Calculated properties

[optB88-vdW] antimony trisulfide (space group Pmn21, #31): lowest ω_opt(Γ) (< 0 if imaginary) = 29.25 1/cm
[DFT-PBEsol] Li4NCl (space group R-3m): lowest ω_opt(Γ) (< 0 if imaginary) = 137.6 1/cm, isotropic average of the lattice thermal conductivity tensor at room temperature = 3.205 W m-1 K-1, κ_L (⊥ c, 300 K) = 3.488 W m-1 K-1, lattice contribution to the c-axis thermal conductivity at room temperature = 2.638 W m-1 K-1, direction-averaged lattice contribution to the thermal conductivity at room temperature with every element isotopically pure = 3.241 W m-1 K-1
[DFT-r2SCAN] Mg2ZrN2 (space group P-3m1, #164), -1% uniaxial strain along [0001]: lowest ω_opt(Γ) (< 0 if imaginary) = 168.8 1/cm
[PET-OMAD-S (machine-learned potential)] CaHOBr (space group P63mc, #186), on the lattice of SrHOBr: lowest ω_opt(Γ) (< 0 if imaginary) = 36.46 1/cm
[PET-MAD-S 1.6+D3(BJ) (machine-learned potential)] Rb2AuH5 (space group I4mm, #107): lowest ω_opt(Γ) (< 0 if imaginary) = 74.49 1/cm
[EAM (force field)] Ti3MoCuNi (space group I4/mmm), +2% biaxial strain in the (110) plane, other dimensions held: lowest ω_opt(Γ) (< 0 if imaginary) = 71.46 1/cm
[DFT-HSE06] Ba2H3Br (space group P-3m1, #164): lowest ω_opt(Γ) (< 0 if imaginary) = 68.59 1/cm
[PET-OMAD-S (machine-learned potential)] BaAs2B2O7 (space group R32, #155): lowest ω_opt(Γ) (< 0 if imaginary) = 75.71 1/cm
[DFT-HSE06] Ba2LaTaO6 (space group R-3, #148), -2.4% biaxial strain in the (10-10) plane: lowest ω_opt(Γ) (< 0 if imaginary) = 73.09 1/cm
[DFT-r2SCAN] Ga4In2PSb5 (space group P3m1, #156), +1.2% biaxial strain in the (11-20) plane: lowest ω_opt(Γ) (< 0 if imaginary) = 27.33 1/cm
[SevenNet-l3i5 (machine-learned potential)] Mg2Co3Ga (space group R-3m), +1% biaxial strain in the (0001) plane: lowest ω_opt(Γ) (< 0 if imaginary) = 101.0 1/cm
[PET-OMat-S (machine-learned potential)] Cu2Ga2Al (space group P-3m1): lowest ω_opt(Γ) (< 0 if imaginary) = 87.49 1/cm
[rev-vdW-DF2] SnPtS2Se2 (space group P-3m1), -2% biaxial strain in the (0001) plane: lowest ω_opt(Γ) (< 0 if imaginary) = 27.54 1/cm
[DFT-r2SCAN] ordered Sc0.875Ga0.125N (space group Cmmm, #65): lowest ω_opt(Γ) (< 0 if imaginary) = 110.8 1/cm, isotropic average of the lattice thermal conductivity tensor at room temperature = 7.297 W m-1 K-1, direction-averaged lattice contribution to the thermal conductivity at room temperature with every element isotopically pure = 7.302 W m-1 K-1
[DFT (LDA)] MoO3-II (space group P21/m), +4.5% biaxial strain in the (001) plane: lowest ω_opt(Γ) (< 0 if imaginary) = 104.6 1/cm
[DFT-HSE06] RbBeAs (space group P-6m2): lowest ω_opt(Γ) (< 0 if imaginary) = 80.82 1/cm
[DFT-r2SCAN] LaHfNbO6 (space group P-31c), -1% biaxial strain in the (0001) plane: lowest ω_opt(Γ) (< 0 if imaginary) = 65.41 1/cm, average ε_∞ = 4.299, orientationally averaged refractive index in the long-wavelength limit = 2.073, Δn (n_e − n_o) = -0.163
[DFT-r2SCAN] Pb2H2O2ClBr (space group P3m1, #156): lowest ω_opt(Γ) (< 0 if imaginary) = 30.58 1/cm, average ε_∞ = 4.292, orientationally averaged refractive index in the long-wavelength limit = 2.072, Δn (n_e − n_o) = 0.083
[DFT-r2SCAN] In2SnBi2 (space group C2/m), -1% biaxial strain in the (100) plane: lowest ω_opt(Γ) (< 0 if imaginary) = 15.63 1/cm
[DFT-r2SCAN] chalcopyrite ZnGeP2 (space group I-42d), +2.25% shear strain between [100] and [001]: lowest ω_opt(Γ) (< 0 if imaginary) = 101.4 1/cm, average ε_∞ = 10.58, orientationally averaged refractive index in the long-wavelength limit = 3.252; vs experimental value: unstrained ZnGeP2 (I-42d): refractive index 3.14 (at 2300 nm); unstrained ZnGeP2 (chalcopyrite, I-42d): electronic permittivity 10.07
[Tersoff (force field)] ordered Ge0.875Si0.125 (space group Cm, #8): lowest ω_opt(Γ) (< 0 if imaginary) = 113.0 1/cm
[HSE12] Ti2Cr (space group Cmcm), at 8 GPa: lowest ω_opt(Γ) (< 0 if imaginary) = 98.40 1/cm
[DFT-PBEsol] TaNi6Ga (space group P-6m2, #187): lowest ω_opt(Γ) (< 0 if imaginary) = 105.0 1/cm, phonon-limited basal-plane resistivity at room temperature = 52.55 uOhm cm, phonon-induced electrical resistivity in the c direction at room temperature = 17.33 uOhm cm, electron-phonon mass enhancement parameter λ = 0.183, electronic mean free path ℓ at room temperature = 8.324 nm
[PET-OMAD-S (machine-learned potential)] RhPb2 (space group I4/mcm, #140), on the lattice of RhSn2: lowest ω_opt(Γ) (< 0 if imaginary) = 69.48 1/cm